DFT results

CuS (P6̄m2), wavelength: 633, thickness: 200
functional: PBEsol, for the best-conducting or the mean polarisation
first plasmon energy Ep (best-conducting or mean polarisation): 1.63 eV

Li₃Ga (P6₃/mmc)
functional: r2SCAN, for the best-conducting or the mean polarisation
first plasmon energy Ep (best-conducting or mean polarisation): 11.37 eV

YZnSi (P63/mmc)
functional: r2SCAN, for the best-conducting or the mean polarisation
first plasmon energy Ep (best-conducting or mean polarisation): 14.93 eV

Li4RhH4 (I4/m), wavelength: 633, thickness: 10
functional: PBEsol, for the best-conducting or the mean polarisation
first plasmon energy Ep (best-conducting or mean polarisation): 2.60 eV

CsCl-type LiAu (Pm-3m)
functional: r2SCAN, for the best-conducting or the mean polarisation
first plasmon energy Ep (best-conducting or mean polarisation): 7.81 eV

Sr2CdAl3 (R-3m)
functional: r2SCAN, for the best-conducting or the mean polarisation
first plasmon energy Ep (best-conducting or mean polarisation): 11.60 eV

MgHgCd (Pnma)
functional: r2SCAN, for the best-conducting or the mean polarisation
first plasmon energy Ep (best-conducting or mean polarisation): 8.40 eV

YNiZn (P6̄2m)
functional: r2SCAN, for the best-conducting or the mean polarisation
first plasmon energy Ep (best-conducting or mean polarisation): 14.04 eV

CuAu-type LiBi
functional: r2SCAN, for the best-conducting or the mean polarisation
first plasmon energy Ep (best-conducting or mean polarisation): 4.02 eV

CsRbAu (Cmcm)
functional: r2SCAN, for the best-conducting or the mean polarisation
remark: above a zero of ε1 at 1.36 eV that is too damped to count
first plasmon energy Ep (best-conducting or mean polarisation): 4.46 eV

Ca2MgAl3 (P63/mmc)
functional: r2SCAN, for the best-conducting or the mean polarisation
first plasmon energy Ep (best-conducting or mean polarisation): 12.43 eV

Ir₂B (P6₃/mmc)
functional: r2SCAN, for the best-conducting or the mean polarisation
first plasmon energy Ep (best-conducting or mean polarisation): 14.98 eV

NaCa2As3 (Cmcm)
functional: r2SCAN+rVV10, for the best-conducting or the mean polarisation
remark: above a zero of ε1 at 4.85 eV that is too damped to count
first plasmon energy Ep (best-conducting or mean polarisation): 13.46 eV

BaPtGe (P2₁3)
functional: r2SCAN, for the best-conducting or the mean polarisation
first plasmon energy Ep (best-conducting or mean polarisation): 10.75 eV

CaAc₂Te₃ (Immm)
functional: r2SCAN+rVV10, for the best-conducting or the mean polarisation
first plasmon energy Ep (best-conducting or mean polarisation): 1.77 eV

HfRhGa (P6̄2m)
functional: r2SCAN, for the best-conducting or the mean polarisation
remark: above a zero of ε1 at 1.49 eV that is too damped to count
first plasmon energy Ep (best-conducting or mean polarisation): 17.65 eV

LuMo6Se8 (R-3)
functional: r2SCAN, for the best-conducting or the mean polarisation
remark: above a zero of ε1 at 0.45 eV that is too damped to count
first plasmon energy Ep (best-conducting or mean polarisation): 21.72 eV

L21 Rh₂HfAl
functional: r2SCAN, for the best-conducting or the mean polarisation
remark: above a zero of ε1 at 0.90 eV that is too damped to count
first plasmon energy Ep (best-conducting or mean polarisation): 16.14 eV

CaGaC₃ (P6/mmm)
functional: r2SCAN, for the best-conducting or the mean polarisation
first plasmon energy Ep (best-conducting or mean polarisation): 8.50 eV

BaAl₃Sn (I4mm), wavelength: 633, thickness: 10
functional: PBEsol, for the best-conducting or the mean polarisation
first plasmon energy Ep (best-conducting or mean polarisation): 11.43 eV

Sc₂NiRh (Fm3̄m), wavelength: 800, thickness: 10
functional: PBE, for the best-conducting or the mean polarisation
first plasmon energy Ep (best-conducting or mean polarisation): 10.72 eV

SrHgC₄ (P6/mmm)
functional: r2SCAN+rVV10, for the best-conducting or the mean polarisation
first plasmon energy Ep (best-conducting or mean polarisation): 6.61 eV

SrCu₂Sb₂ (P4/nmm)
functional: r2SCAN, for the best-conducting or the mean polarisation
first plasmon energy Ep (best-conducting or mean polarisation): 13.47 eV

SrPt₂Al₂ (I4/mmm)
functional: r2SCAN, for the best-conducting or the mean polarisation
first plasmon energy Ep (best-conducting or mean polarisation): 13.33 eV

ThCoSi₂ (Cmcm)
functional: r2SCAN, for the best-conducting or the mean polarisation
first plasmon energy Ep (best-conducting or mean polarisation): 16.76 eV

AcSn₄ (Cmmm)
functional: r2SCAN, for the best-conducting or the mean polarisation
first plasmon energy Ep (best-conducting or mean polarisation): 13.39 eV

NaCaBe₂As₄ (P4mm)
functional: r2SCAN+rVV10, for the best-conducting or the mean polarisation
first plasmon energy Ep (best-conducting or mean polarisation): 2.76 eV

AgSnSb₃Te₃ (R3m), wavelength: 633, thickness: 10
functional: r2SCAN, for the best-conducting or the mean polarisation
remark: above a zero of ε1 at 0.19 eV that is too damped to count
first plasmon energy Ep (best-conducting or mean polarisation): 15.95 eV

CuIr2Te4 (P2/m)
functional: r2SCAN, for the best-conducting or the mean polarisation
remark: above a zero of ε1 at 0.74 eV that is too damped to count
first plasmon energy Ep (best-conducting or mean polarisation): 19.75 eV

SrPt2Si2 (P4/nmm)
functional: r2SCAN, for the best-conducting or the mean polarisation
remark: above a zero of ε1 at 2.71 eV that is too damped to count
first plasmon energy Ep (best-conducting or mean polarisation): 16.65 eV

YCuGe₂ (Cmcm), wavelength: 633, thickness: 10
functional: r2SCAN, for the best-conducting or the mean polarisation
first plasmon energy Ep (best-conducting or mean polarisation): 15.60 eV

Cu2PdSn (F-43m)
functional: r2SCAN+rVV10, for the best-conducting or the mean polarisation
first plasmon energy Ep (best-conducting or mean polarisation): 2.18 eV